r2SCAN meta-GGA run on tetragonal Zn2InGa2 (I4/mmm, No. 139) finished: incompressibility = 61 GPa
r2SCAN+D3(BJ) run on C2H4Sb4 (P21/c), -1% biaxial strain in the (010) plane finished: theoretical band-gap energy = 0.00 eV
PBE0 run on monoclinic IGZO (P2/m, No. 10), Li_Zn-v_Ga complex, ordered mixed crystal (remark: Li_Zn–v_Ga(-4) can rearrange into a lower defect; Li_Zn–v_Ga(-4) may not be converged; Li_Zn–v_Ga can rearrange into a lower defect; v_Ga can rearrange into a lower defect) finished: binding energy of the complex (positive if bound) for Li_Zn (q = -1) + v_Ga (q = -3) -> (Li_Zn–v_Ga) (q = -4) = -1.16 eV
r2SCAN meta-GGA run on tetragonal WFeCo2 (P4/mmm, No. 123) finished: theoretical band gap in the presence of spin-orbit coupling = 0.00 eV